Calculations on CdZn3O4 in P3m1 with r²SCAN yield a Ps of 85.6 μC cm⁻², a ferroelectric switching barrier (upper bound) of 82.9 meV/atom, a potential-well depth of the polar phase (upper limit) of 82.9 meV/atom, an upper limit on the intrinsic ferroelectric switching field Esw of 34.5 MV/cm and a nonpolar reference energy per atom above the polar state of 82.9 meV/atom.
Calculations on F₂NP in Cmc2₁ with r2SCAN+rVV10 yield a Ps of 2.6 μC cm⁻², a ferroelectric switching barrier (upper bound) of 19.0 meV/atom, a potential-well depth of the polar phase (upper limit) of 16.3 meV/atom and a nonpolar reference energy per atom above the polar state of 16.3 meV/atom.